Calculated properties

crystal	space group	system	method	remark	result
Mg₄Nb₂O₉	No. 165	H interstitial (Hᵢ)	DD-RSH-CAM	-	transition level (+/-) above E_v 5.05 eV; transition level (+/-) below E_c 1.78 eV
Y₂ScN₃	No. 164	Sc-site Zr (ZrSc)	r2SCAN with HSE06 band edges	further charges may be stable; Its formation energy is below zero at every Fermi level, so either the crystal takes up this defect in bulk, or a competing phase that would limit it isn't listed	donor level (+/0) above E_v 0.99 eV; donor level (+/0) below E_c 0.00 eV
CuMg₂GaSe₄	No. 121	vacancy on the Mg sublattice (VMg)	r2SCAN with HSE06 band edges	further charges may be stable	double acceptor level (-/2-) above E_v 1.27 eV; double acceptor level (-/2-) below E_c 0.95 eV
Y(SeO3)F	P21/m	Zr on Y's site	HSE06 hybrid DFT	-	donor level (+/0) above E_v 3.73 eV; donor level (+/0) below E_c 1.76 eV; acceptor level (0/-) above E_v 3.74 eV; acceptor level (0/-) below E_c 1.76 eV
Ag₂MgSnS₄	No. 111	Mg-site Li (LiMg)	r2SCAN with HSE06 band edges	-	acceptor level (0/-) above E_v 0.05 eV; acceptor level (0/-) below E_c 1.55 eV
anti-K2NiF4-type Ba₄Sb₂O	-	vacancy on the O sublattice (VO)	HSE06 hybrid DFT	further charges may be stable; The perfect crystal gains by a distortion that a defect or a carrier set off in another calculation, so it is probably unstable at 0 K, and these numbers are for the undistorted form	double donor level (2+/+) above E_v 0.26 eV; double donor level (2+/+) below E_c 0.89 eV
BiSb₃O₉	No. 11	Sb-site W (WSb), Wyck. 2a, frac. coords. 0 0 0	DD-RSH-CAM	-	donor level (+/0) above E_v 3.71 eV
CaHfTi₂O₇	No. 2	Ti-site Al (AlTi), Wyckoff position 2i (0.37, 0.13, 0.75)	r2SCAN with HSE06 band edges	-	donor level (+/0) above E_v 0.33 eV; donor level (+/0) below E_c 4.30 eV; acceptor level (0/-) above E_v 0.88 eV; acceptor level (0/-) below E_c 3.75 eV
Bi₂(SeO₃)₃ (bismuth(III) selenite)	No. 14	Bi-site Sn (SnBi), 4e site (0.33, 0.13, 0.69)	HSE06 hybrid DFT	-	transition level (+/-) above E_v 2.45 eV; transition level (+/-) below E_c 2.33 eV
Cd3ZnTe4	I-42m	Te on Zn's site	HSE06 hybrid DFT	-	double donor level (2+/+) above E_v 0.22 eV; double donor level (2+/+) below E_c 1.49 eV; donor level (+/0) above E_v 0.46 eV; donor level (+/0) below E_c 1.25 eV; transition level (0/2-) above E_v 1.41 eV; transition level (0/2-) below E_c 0.30 eV
double perovskite barium indium tantalate	-	vacancy on the Ba sublattice (VBa)	r2SCAN with HSE06 band edges	further charges may be stable	transition level (2+/-) above E_v 0.32 eV; transition level (2+/-) below E_c 5.56 eV; double acceptor level (-/2-) above E_v 0.78 eV; double acceptor level (-/2-) below E_c 5.10 eV
ZnTaO₃F	No. 2	vacancy on the F sublattice (VF)	DD-RSH-CAM	further charges may be stable	transition level (+/-) above E_v 6.12 eV; transition level (+/-) below E_c 1.79 eV
zinc-blende gallium monoarsenide	No. 216	As-site N neighboring a Ga antisite on the As site (NAs–GaAs)	HSE06 hybrid DFT	at or just beyond a band edge in HSE06	double donor level (2+/+) above E_v -0.07 eV; double donor level (2+/+) below E_c 1.42 eV
rock-salt PbTe	-	Tm on Pb's site	HSE06 hybrid DFT	further charges may be stable; 4f levels left out	donor level (+/0) above E_v 1.15 eV; donor level (+/0) below E_c 0.00 eV
HfO2	Pca21	Ti on Hf's site next to a vacancy of Hf	PBE0	Ti_Hf–v_Hf(+2) can rearrange into a lower defect; the host may rearrange around Ti_Hf–v_Hf(+2); the host may rearrange around Ti_Hf–v_Hf(0); Ti_Hf–v_Hf can rearrange into a lower defect	transition level (2+/0) above E_v 0.90 eV
anti-Ruddlesden-Popper Ca4Sb2O	I4/mmm	C on Sb's site	HSE06 hybrid DFT	-	donor level (+/0) above E_v 0.12 eV; donor level (+/0) below E_c 1.42 eV; acceptor level (0/-) above E_v 0.53 eV; acceptor level (0/-) below E_c 1.02 eV
AgGaS₂ (silver gallium disulfide)	No. 33	Ag self-interstitial (Agᵢ)	r2SCAN with HSE06 band edges	-	donor level (+/0) above E_v 2.35 eV; donor level (+/0) below E_c 0.03 eV
C	Fd-3m	Al on C's site next to As on C's site	HSE06 hybrid DFT	at or just beyond a band edge in HSE06	transition level (0/2-) above E_v 5.38 eV; transition level (0/2-) below E_c -0.07 eV
La₃Cu₃Bi₄	No. 220	Cu-site vanadium	r2SCAN+rVV10 with HSE06 band edges	further charges may be stable	acceptor level (0/-) above E_v 0.17 eV; acceptor level (0/-) below E_c 0.37 eV
CdGeAsP	No. 9	H interstitial (Hᵢ)	r2SCAN with HSE06 band edges	further charges may be stable	transition level (+/-) above E_v 0.95 eV; transition level (+/-) below E_c 0.07 eV
wurtzite GaN	P63mc	In on Ga's site next to a vacancy of Ga	r2SCAN meta-GGA	In_Ga–v_Ga can rearrange into a lower defect	acceptor level (0/-) above E_v 0.90 eV; double acceptor level (-/2-) above E_v 1.38 eV; triple acceptor level (2-/3-) above E_v 1.77 eV
Na₄MgTeO₆	No. 5	H interstitial (Hᵢ)	r2SCAN with HSE06 band edges	-	donor level (+/0) above E_v 3.58 eV; donor level (+/0) below E_c 1.02 eV; acceptor level (0/-) above E_v 3.79 eV; acceptor level (0/-) below E_c 0.81 eV
ZnInPS	No. 160	vacancy on the Zn sublattice (VZn)	DD-RSH-CAM	-	double acceptor level (-/2-) above E_v 0.78 eV; double acceptor level (-/2-) below E_c 1.17 eV
Ba₃Sn₂P₄	No. 14	P-site S (SP), 4e site (0.07, 0.68, 0.2)	r2SCAN+rVV10 with HSE06 band edges	further charges may be stable	transition level (+/-) above E_v 1.22 eV; transition level (+/-) below E_c 0.12 eV